| crystal | symmetry | system | method | result |
|---|---|---|---|---|
| Sr12Al14O33 | I-4, #82 | - | the study of doping limits (r²SCAN, against HSE06's band edges) | n-type doping limit below the conduction-band bottom -0.38 eV; p-type doping limit above the valence-band top 1.15 eV; lower doping limit -0.38 eV |
| Ce3YN4 | Cmmm, #65 | - | r2SCAN | states at the Fermi level per eV per atom of its element (Ce 5d) 0.30; states at the Fermi level per eV per atom of its element (Ce 4f) 1.84; states at the Fermi level per eV per atom of its element (Y 4d) 0.25; states at the Fermi level per eV per atom of its element (N 2p) 0.034 |
| Heusler Co2MnGa | Fm-3m | - | r2SCAN | bulk modulus 194 GPa |
| LaAuAl4Ge2 | R-3m, #166 | - | r2SCAN | bulk modulus 88 GPa |
| Sc4OsCl4 | C2/c, #15 | - | r2SCAN | gap slope with pressure -12.9 meV/GPa; computed gap slope with log volume 0.68 eV; computed least direct gap slope with log volume 0.83 eV; hydrostatic bulk modulus 52.9 GPa |
| YRu3B2 | P6/mmm | (20-21) surface | r2SCAN | surface energy 2.30 J/m² |
| Rb4OSe | Fddd | - | r²SCAN+rVV10 | electrons per atom (filled shells, Rb 4p) 6.0; band centre from the valence band top (filled shells, Rb 4p) -11.24 eV; electrons per atom (filled shells, O 2p) 5.4; band centre from the valence band top (filled shells, O 2p) -0.16 eV; electrons per atom (filled shells, Se 4p) 5.4; band centre from the valence band top (filled shells, Se 4p) -0.97 eV |
| hexagonal InGaO3 | P63/mmc, #194 | P = 3 GPa | PBEsol | lowest optical phonon at the zone centre (negative if imaginary) 83.56 cm⁻¹ |
| La3CuGeSe7 | P63, #173 | - | r²SCAN+rVV10 | bulk modulus 58 GPa |
| Ca3Mg2Au3 | P63/mcm, #193 | neutral point defect Au_Mg, 32-atom simulation cell, with respect to the elemental phases | PET-OMat-S (machine-learned potential) | defect formation energy -0.27 eV |
| Y3NiZn3Ge2 | P-62m, #189 | - | r2SCAN | bulk modulus 89 GPa |
| CdGaO(BO3) | Ccc2, #37 | - | r2SCAN | net moment 0.00 μB per atom |